We ran r²SCAN+rVV10 on CrTaS4 [P2/m] and found that its ionisation energy I of the free-standing layer is 6.08 eV, its E_vac − E_CBM (monolayer) is 5.96 eV, its geometric thickness of one layer (without vdW radii) is 2.88 Å, its monolayer strain on release from the crystal is 0.0 %, its bulk interlayer spacing is 5.94 Å and its nearest atom-pair distance across the interlayer gap is 3.62 Å.